r²SCAN+rVV10 run on monoclinic tin telluride (SnTe2) (P21/m) finished: cell volume V = 193.4 Å³, number of formula units Z = 2, volume per atom = 32.23 Å³